DFT results

At the r²SCAN level, Sr2PtO3 (Immm) shows a Pt 5d orbital occupancy per atom of 8.3, a centroid of the occupied Pt 5d PDOS (E<sub>VBM</sub> = 0) of -3.02 eV, an O 2p orbital occupancy per atom of 5.2 and a centroid of the occupied O 2p PDOS (E<sub>VBM</sub> = 0) of -3.53 eV. At the r²SCAN level, monoclinic IrLa<sub>4</sub>Si (P2<sub>1</sub>/m, no. 11) shows a La 5d orbital occupancy per atom of 2.2, a lanthanum 5d band centre (filled states only, Fermi level at zero) of -1.78 eV, a La 4f orbital occupancy per atom of 0.2, a lanthanum 4f band centre (filled states only, Fermi level at zero) of -1.69 eV, an Ir 5d orbital occupancy per atom of 7.9 and an iridium 5d band centre (filled states only, Fermi level at zero) of -2.81 eV. According to r2SCAN+U, MgTi2VO6 (R3) has a Ti 3d orbital occupancy per atom of 1.9, a centroid of the occupied Ti 3d PDOS (E<sub>VBM</sub> = 0) of -5.58 eV, a V 3d orbital occupancy per atom of 3.4, a centroid of the occupied V 3d PDOS (E<sub>VBM</sub> = 0) of -1.47 eV, an O 2p orbital occupancy per atom of 5.0 and a centroid of the occupied O 2p PDOS (E<sub>VBM</sub> = 0) of -5.01 eV. According to r²SCAN, cubic Au<sub>4</sub>Ca<sub>3</sub>Y (Im-3m, no. 229) has an Y 4d orbital occupancy per atom of 2.3, an yttrium 4d band centre (filled states only, Fermi level at zero) of -2.34 eV, an Au 5d orbital occupancy per atom of 9.8 and a gold 5d band centre (filled states only, Fermi level at zero) of -4.79 eV.